* Ca2InN (space group Cmcm, no. 63): r²SCAN with spin–orbit coupling (remark: The undoped crystal's own electrons and holes change the coefficient by 10 μV/K or more up to 10²¹ per cm³ at 300 K, up to 10²¹ at 600 K and up to 10²¹ at 900 K, and the second set's often at heavier doping and lower temperature too. Those values hang on the overlap, and on giving electrons and holes the same relaxation time. r2SCAN can close a real gap. HSE06 gives these bands no gap) undoped conductivity over relaxation time (c, 300 K) 120 ×10¹⁸ per Ω m s, undoped conductivity over relaxation time (c, 600 K) 130 ×10¹⁸ per Ω m s, undoped conductivity over relaxation time (c, 900 K) 130 ×10¹⁸ per Ω m s
* LiAsSe2 (space group Cc, no. 9): r²SCAN with spin–orbit coupling (remark: The undoped crystal's own electrons and holes change the coefficient by 10 μV/K or more up to 10¹⁹ per cm³ at 900 K, and the second set's often at heavier doping and lower temperature too. Those values, of which some even have their sign reversed, hang on the gap, and on giving electrons and holes the same relaxation time. r2SCAN usually makes a gap too narrow. HSE06 gives these bands a gap of 1.21 eV) undoped conductivity over relaxation time (600 K) 0.0025 ×10¹⁸ per Ω m s, undoped conductivity over relaxation time (900 K) 0.083 ×10¹⁸ per Ω m s
* Ta2Ru3Sn2 (space group R3m, no. 160): r²SCAN with spin–orbit coupling (remark: The undoped crystal's own electrons and holes change the coefficient by 10 μV/K or more up to 10¹⁹ per cm³ at 600 K and up to 10¹⁹ at 900 K, and the second set's often at heavier doping and lower temperature too. Those values hang on the gap, and on giving electrons and holes the same relaxation time. HSE06 gives these bands a gap of 0.84 eV) undoped conductivity over relaxation time (300 K) 0.00031 ×10¹⁸ per Ω m s, undoped conductivity over relaxation time (600 K) 0.083 ×10¹⁸ per Ω m s, undoped conductivity over relaxation time (900 K) 0.68 ×10¹⁸ per Ω m s
* Bi3SbS6 (space group P21/m, no. 11): HSE06 with spin–orbit coupling undoped conductivity over relaxation time (best conducting, 600 K) 0.00016 ×10¹⁸ per Ω m s, undoped conductivity over relaxation time (best conducting, 900 K) 0.012 ×10¹⁸ per Ω m s, undoped conductivity over relaxation time (second, 600 K) 8.8e-05 ×10¹⁸ per Ω m s, undoped conductivity over relaxation time (second, 900 K) 0.0059 ×10¹⁸ per Ω m s, undoped conductivity over relaxation time (third, 600 K) 2.6e-05 ×10¹⁸ per Ω m s, undoped conductivity over relaxation time (third, 900 K) 0.0019 ×10¹⁸ per Ω m s
* NaBeAs (space group P63/mmc): HSE06 with spin–orbit coupling undoped conductivity over relaxation time (a, 900 K) 0.00015 ×10¹⁸ per Ω m s, undoped conductivity over relaxation time (c, 900 K) 5.8e-05 ×10¹⁸ per Ω m s
* Tm2CdGe2 (space group P4/mbm): HSE06 undoped conductivity over relaxation time (300 K) 220 ×10¹⁸ per Ω m s, undoped conductivity over relaxation time (600 K) 220 ×10¹⁸ per Ω m s, undoped conductivity over relaxation time (900 K) 220 ×10¹⁸ per Ω m s
* Ag2GeTe3 (space group Cmc21, no. 36): HSE06 with spin–orbit coupling undoped conductivity over relaxation time (300 K) 0.00016 ×10¹⁸ per Ω m s, undoped conductivity over relaxation time (600 K) 0.030 ×10¹⁸ per Ω m s, undoped conductivity over relaxation time (900 K) 0.24 ×10¹⁸ per Ω m s
* Zr3Ni2Pd2Sb4 (space group Pm, no. 6): HSE06 with spin–orbit coupling undoped conductivity over relaxation time (300 K) 37 ×10¹⁸ per Ω m s, undoped conductivity over relaxation time (600 K) 38 ×10¹⁸ per Ω m s, undoped conductivity over relaxation time (900 K) 40 ×10¹⁸ per Ω m s
* CaCu4P2 (space group P42/mnm): r²SCAN with spin–orbit coupling (remark: The undoped crystal's own electrons and holes change the coefficient by 10 μV/K or more up to 10²¹ per cm³ at 300 K, up to 10²¹ at 600 K and up to 10²¹ at 900 K, and the second set's often at heavier doping and lower temperature too. Those values, of which some even have their sign reversed, hang on the overlap, and on giving electrons and holes the same relaxation time. r2SCAN can close a real gap) undoped conductivity over relaxation time (300 K) 190 ×10¹⁸ per Ω m s, undoped conductivity over relaxation time (600 K) 190 ×10¹⁸ per Ω m s, undoped conductivity over relaxation time (900 K) 200 ×10¹⁸ per Ω m s
* K4P3 (space group Cmcm, no. 63): r²SCAN with spin–orbit coupling (remark: The undoped crystal's own electrons and holes change the coefficient by 10 μV/K or more up to 10²¹ per cm³ at 300 K, up to 10²¹ at 600 K and up to 10²¹ at 900 K, and the second set's often at heavier doping and lower temperature too. Those values, of which some even have their sign reversed, hang on the overlap, and on giving electrons and holes the same relaxation time. r2SCAN can close a real gap. HSE06 gives these bands no gap) undoped conductivity over relaxation time (a, 300 K) 100 ×10¹⁸ per Ω m s, undoped conductivity over relaxation time (a, 600 K) 99 ×10¹⁸ per Ω m s, undoped conductivity over relaxation time (a, 900 K) 95 ×10¹⁸ per Ω m s, undoped conductivity over relaxation time (b, 300 K) 2.4 ×10¹⁸ per Ω m s, undoped conductivity over relaxation time (b, 600 K) 2.5 ×10¹⁸ per Ω m s, undoped conductivity over relaxation time (b, 900 K) 2.6 ×10¹⁸ per Ω m s
* Sr2SnTe2S2 (space group P21/m): HSE06 with spin–orbit coupling undoped conductivity over relaxation time (600 K) 0.00093 ×10¹⁸ per Ω m s, undoped conductivity over relaxation time (900 K) 0.029 ×10¹⁸ per Ω m s
* YAgSi (space group P-62m, no. 189): r²SCAN with spin–orbit coupling (remark: The undoped crystal's own electrons and holes change the coefficient by 10 μV/K or more up to 10²⁰ per cm³ at 300 K, up to 10²¹ at 600 K and up to 10²¹ at 900 K, and the second set's often at heavier doping and lower temperature too. Those values, of which some even have their sign reversed, hang on the overlap, and on giving electrons and holes the same relaxation time. r2SCAN can close a real gap. HSE06 gives these bands no gap) undoped conductivity over relaxation time (a, 300 K) 20 ×10¹⁸ per Ω m s, undoped conductivity over relaxation time (a, 600 K) 22 ×10¹⁸ per Ω m s, undoped conductivity over relaxation time (a, 900 K) 26 ×10¹⁸ per Ω m s, undoped conductivity over relaxation time (c, 300 K) 64 ×10¹⁸ per Ω m s, undoped conductivity over relaxation time (c, 600 K) 71 ×10¹⁸ per Ω m s, undoped conductivity over relaxation time (c, 900 K) 80 ×10¹⁸ per Ω m s
* InGa7Sb8 (space group F-43m, no. 216): r²SCAN with spin–orbit coupling (remark: The undoped crystal's own electrons and holes change the coefficient by 10 μV/K or more up to 10¹⁸ per cm³ at 300 K, up to 10¹⁹ at 600 K and up to 10¹⁹ at 900 K, and the second set's often at heavier doping and lower temperature too. Those values, of which some even have their sign reversed, hang on the gap, and on giving electrons and holes the same relaxation time. r2SCAN usually makes a gap too narrow. HSE06 gives these bands a gap of 0.42 eV) undoped conductivity over relaxation time (300 K) 0.18 ×10¹⁸ per Ω m s, undoped conductivity over relaxation time (600 K) 0.62 ×10¹⁸ per Ω m s, undoped conductivity over relaxation time (900 K) 1.5 ×10¹⁸ per Ω m s
* chalcopyrite AgGaTe2: r²SCAN with spin–orbit coupling (remark: The undoped crystal's own electrons and holes change the coefficient by 10 μV/K or more up to 10¹⁸ per cm³ at 900 K, and the second set's often at heavier doping and lower temperature too. Those values hang on the gap, and on giving electrons and holes the same relaxation time. r2SCAN usually makes a gap too narrow. HSE06 gives these bands a gap of 1.05 eV) undoped conductivity over relaxation time (a, 600 K) 0.0050 ×10¹⁸ per Ω m s, undoped conductivity over relaxation time (a, 900 K) 0.072 ×10¹⁸ per Ω m s, undoped conductivity over relaxation time (c, 600 K) 0.0059 ×10¹⁸ per Ω m s, undoped conductivity over relaxation time (c, 900 K) 0.080 ×10¹⁸ per Ω m s
* Cd4TeSe3 (space group R3m): r²SCAN with spin–orbit coupling (remark: The undoped crystal's own electrons and holes change the coefficient by 10 μV/K or more up to 10¹⁹ per cm³ at 600 K and up to 10¹⁹ at 900 K, and the second set's often at heavier doping and lower temperature too. Those values, of which some even have their sign reversed, hang on the gap, and on giving electrons and holes the same relaxation time. r2SCAN usually makes a gap too narrow. HSE06 gives these bands a gap of 0.63 eV) undoped conductivity over relaxation time (a, 300 K) 0.0069 ×10¹⁸ per Ω m s, undoped conductivity over relaxation time (a, 600 K) 0.21 ×10¹⁸ per Ω m s, undoped conductivity over relaxation time (a, 900 K) 0.76 ×10¹⁸ per Ω m s, undoped conductivity over relaxation time (c, 300 K) 0.0046 ×10¹⁸ per Ω m s, undoped conductivity over relaxation time (c, 600 K) 0.15 ×10¹⁸ per Ω m s, undoped conductivity over relaxation time (c, 900 K) 0.56 ×10¹⁸ per Ω m s
* Cs2SiP2 (space group Ibam, no. 72): r²SCAN with spin–orbit coupling undoped conductivity over relaxation time (900 K) 0.00049 ×10¹⁸ per Ω m s
* Cu2ZnSiTeS3 (space group Cm, no. 8): r²SCAN with spin–orbit coupling (remark: The undoped crystal's own electrons and holes change the coefficient by 10 μV/K or more up to 10¹⁸ per cm³ at 900 K, and the second set's often at heavier doping and lower temperature too. Those values hang on the gap, and on giving electrons and holes the same relaxation time. r2SCAN usually makes a gap too narrow. HSE06 gives these bands a gap of 1.84 eV) undoped conductivity over relaxation time (600 K) 9.1e-05 ×10¹⁸ per Ω m s, undoped conductivity over relaxation time (900 K) 0.0075 ×10¹⁸ per Ω m s
* CaYBiSe4 (space group P2/m): r²SCAN with spin–orbit coupling undoped conductivity over relaxation time (best conducting, 600 K) 4.1e-05 ×10¹⁸ per Ω m s, undoped conductivity over relaxation time (best conducting, 900 K) 0.0057 ×10¹⁸ per Ω m s, undoped conductivity over relaxation time (second, 600 K) 3.7e-05 ×10¹⁸ per Ω m s, undoped conductivity over relaxation time (second, 900 K) 0.0048 ×10¹⁸ per Ω m s, undoped conductivity over relaxation time (third, 600 K) 1.6e-05 ×10¹⁸ per Ω m s, undoped conductivity over relaxation time (third, 900 K) 0.0017 ×10¹⁸ per Ω m s
* BaPb (space group Cmcm): r²SCAN with spin–orbit coupling (remark: The undoped crystal's own electrons and holes change the coefficient by 10 μV/K or more up to 10²¹ per cm³ at 300 K, up to 10²¹ at 600 K and up to 10²¹ at 900 K, and the second set's often at heavier doping and lower temperature too. Those values, of which some even have their sign reversed, hang on the overlap, and on giving electrons and holes the same relaxation time. r2SCAN can close a real gap. HSE06 gives these bands no gap) undoped conductivity over relaxation time (300 K) 78 ×10¹⁸ per Ω m s, undoped conductivity over relaxation time (600 K) 78 ×10¹⁸ per Ω m s, undoped conductivity over relaxation time (900 K) 80 ×10¹⁸ per Ω m s
* Bi2Sn4Se7 (space group C2/m, no. 12): r²SCAN with spin–orbit coupling (remark: The undoped crystal's own electrons and holes change the coefficient by 10 μV/K or more up to 10²⁰ per cm³ at 300 K, up to 10²⁰ at 600 K and up to 10²¹ at 900 K, and the second set's often at heavier doping and lower temperature too. Those values, of which some even have their sign reversed, hang on the overlap, and on giving electrons and holes the same relaxation time. r2SCAN can close a real gap. HSE06 gives these bands no gap) undoped conductivity over relaxation time (third, 300 K) 4.5 ×10¹⁸ per Ω m s, undoped conductivity over relaxation time (third, 600 K) 8.0 ×10¹⁸ per Ω m s, undoped conductivity over relaxation time (third, 900 K) 11 ×10¹⁸ per Ω m s
* Ag2CdGeO4 (space group I-4): r²SCAN with spin–orbit coupling (remark: The undoped crystal's own electrons and holes change the coefficient by 10 μV/K or more up to 10²⁰ per cm³ at 300 K, up to 10²⁰ at 600 K and up to 10²¹ at 900 K, and the second set's often at heavier doping and lower temperature too. Those values, of which some even have their sign reversed, hang on the overlap, and on giving electrons and holes the same relaxation time. r2SCAN can close a real gap. HSE06 gives these bands a gap of 0.83 eV) undoped conductivity over relaxation time (300 K) 3.6 ×10¹⁸ per Ω m s, undoped conductivity over relaxation time (600 K) 5.8 ×10¹⁸ per Ω m s, undoped conductivity over relaxation time (900 K) 8.7 ×10¹⁸ per Ω m s
* L12 YAl3: HSE06 with spin–orbit coupling undoped conductivity over relaxation time (300 K) 770 ×10¹⁸ per Ω m s, undoped conductivity over relaxation time (600 K) 770 ×10¹⁸ per Ω m s, undoped conductivity over relaxation time (900 K) 770 ×10¹⁸ per Ω m s
* BaAg2S2 (space group P-3m1, no. 164): r²SCAN with spin–orbit coupling undoped conductivity over relaxation time (a, 900 K) 0.0016 ×10¹⁸ per Ω m s, undoped conductivity over relaxation time (c, 900 K) 0.0015 ×10¹⁸ per Ω m s
* Ba5As2O2 (space group Ima2): HSE06 with spin–orbit coupling undoped conductivity over relaxation time (900 K) 0.00018 ×10¹⁸ per Ω m s
* In2Te2Se (space group I41md, no. 109): r²SCAN with spin–orbit coupling undoped conductivity over relaxation time (900 K) 0.0012 ×10¹⁸ per Ω m s
* NbSiAs (space group P4/nmm, no. 129): r²SCAN with spin–orbit coupling (remark: The undoped crystal's own electrons and holes change the coefficient by 10 μV/K or more up to 10²¹ per cm³ at 300 K, up to 10²¹ at 600 K and up to 10²¹ at 900 K, and the second set's often at heavier doping and lower temperature too. Those values, of which some even have their sign reversed, hang on the overlap, and on giving electrons and holes the same relaxation time. r2SCAN can close a real gap. HSE06 gives these bands no gap) undoped conductivity over relaxation time (a, 300 K) 86 ×10¹⁸ per Ω m s, undoped conductivity over relaxation time (a, 600 K) 98 ×10¹⁸ per Ω m s, undoped conductivity over relaxation time (a, 900 K) 110 ×10¹⁸ per Ω m s, undoped conductivity over relaxation time (c, 300 K) 68 ×10¹⁸ per Ω m s, undoped conductivity over relaxation time (c, 600 K) 79 ×10¹⁸ per Ω m s, undoped conductivity over relaxation time (c, 900 K) 86 ×10¹⁸ per Ω m s
* AuInGeS3 (space group Cmcm, no. 63): HSE06 with spin–orbit coupling undoped conductivity over relaxation time (900 K) 0.0030 ×10¹⁸ per Ω m s
* Be2SnSiAs4 (space group I-4, no. 82): HSE06 with spin–orbit coupling undoped conductivity over relaxation time (600 K) 2.1e-05 ×10¹⁸ per Ω m s, undoped conductivity over relaxation time (900 K) 0.0023 ×10¹⁸ per Ω m s
* GeTe (space group Pnma, no. 62): r²SCAN with spin–orbit coupling (remark: The undoped crystal's own electrons and holes change the coefficient by 10 μV/K or more up to 10¹⁹ per cm³ at 600 K and up to 10²⁰ at 900 K, and the second set's often at heavier doping and lower temperature too. Those values, of which some even have their sign reversed, hang on the gap, and on giving electrons and holes the same relaxation time. r2SCAN usually makes a gap too narrow. HSE06 gives these bands a gap of 0.48 eV) undoped conductivity over relaxation time (c, 300 K) 0.012 ×10¹⁸ per Ω m s, undoped conductivity over relaxation time (c, 600 K) 0.42 ×10¹⁸ per Ω m s, undoped conductivity over relaxation time (c, 900 K) 1.6 ×10¹⁸ per Ω m s
* Cd2Sn2AsP3 (space group C2, no. 5): HSE06 with spin–orbit coupling undoped conductivity over relaxation time (600 K) 0.00018 ×10¹⁸ per Ω m s, undoped conductivity over relaxation time (900 K) 0.0093 ×10¹⁸ per Ω m s
* antiperovskite Sc3TlC: r²SCAN with spin–orbit coupling (remark: The undoped crystal's own electrons and holes change the coefficient by 10 μV/K or more up to 10²⁰ per cm³ at 300 K, up to 10²⁰ at 600 K and up to 10²¹ at 900 K, and the second set's often at heavier doping and lower temperature too. Those values, of which some even have their sign reversed, hang on the overlap, and on giving electrons and holes the same relaxation time. r2SCAN can close a real gap. HSE06 gives these bands no gap) undoped conductivity over relaxation time (300 K) 4.2 ×10¹⁸ per Ω m s, undoped conductivity over relaxation time (600 K) 8.2 ×10¹⁸ per Ω m s, undoped conductivity over relaxation time (900 K) 14 ×10¹⁸ per Ω m s
* HfSiSe (space group P4/nmm, no. 129): r²SCAN with spin–orbit coupling (remark: The undoped crystal's own electrons and holes change the coefficient by 10 μV/K or more up to 10²¹ per cm³ at 300 K, up to 10²¹ at 600 K and up to 10²¹ at 900 K, and the second set's often at heavier doping and lower temperature too. Those values, of which some even have their sign reversed, hang on the overlap, and on giving electrons and holes the same relaxation time. r2SCAN can close a real gap. HSE06 gives these bands no gap) undoped conductivity over relaxation time (300 K) 230 ×10¹⁸ per Ω m s, undoped conductivity over relaxation time (600 K) 230 ×10¹⁸ per Ω m s, undoped conductivity over relaxation time (900 K) 230 ×10¹⁸ per Ω m s